First-principles data

According to r²SCAN, Zr6O (P-31m) has a bulk modulus of 116 GPa.